compound  symmetry  system  theory  remark  result
Pt$_3$Ga  P4/mbm  -  DFT-r2SCAN  metallic, and in good metals electrons carry most of the heat  Pugh ratio (K/G) 3.34; longitudinal wave velocity 4.25 km/s; shear-wave speed c$_s$ 1.96 km/s; average speed of sound 2.21 km/s; Debye temperature T$_D$ 267 K; κ$_{min}$ 0.75 W/m-K
Rb$_2$NaAl$_2$(PO$_4$)$_3$  P2$_1$/c  -  DFT-r2SCAN  -  shortest P–O bond length 1.51 Å; shortest Al–O bond length 1.74 Å; shortest Na–O bond length 2.28 Å; shortest Rb–O bond length 2.87 Å
C$_{12}$H$_{16}$Cl$_2$CuN$_4$O$_2$  P$\bar{1}$  -  r2SCAN+rVV10 shifted to the HSE06 gap  -  long-wavelength refractive index 1.73; electronic dielectric constant 2.99; index of refraction at 589 nm 1.76; birefringence Δn at long wavelengths 0.239; refractive-index anisotropy at 589 nm 0.257; Abbe number 28
CoMnBr$_4$  C2/m  -  r2SCAN+U+rVV10  -  net magnetic moment of the monolayer 8 μB per formula unit; layer height h from lowest to highest nucleus 3.00 Å; lattice strain on going from bulk to free-standing monolayer 0.0 %; interlayer spacing in the crystal 6.19 Å; minimum interlayer atom–atom distance 3.85 Å
InP(110)/cubic CdSe(110) heterointerface  -  -  r2SCAN+rVV10 with HSE06 band edges  -  band offset VBM(InP) − VBM(CdSe) 0.36 eV; band offset CBM(InP) − CBM(CdSe) 0.35 eV
ZrMo$_2$O$_8$(20$\bar{1}$) with a Ti(0001) overlayer  -  -  r2SCAN+rVV10  -  shortest distance across the interface 1.93 Å; interface dipole -0.789 eV
Y$_3$Pt$_2$Si$_3$  Cmcm  -  DFT-r2SCAN  -  shortest Pt–Si bond length 2.47 Å; shortest Y–Pt bond length 2.96 Å; shortest Y–Si bond length 2.97 Å
K2AgTaS4  Fddd  (001) surface, ending in K over 2 S  r2SCAN+rVV10  -  out-of-plane displacement of outer potassium atoms (positive away from the slab centre) -0.14 Å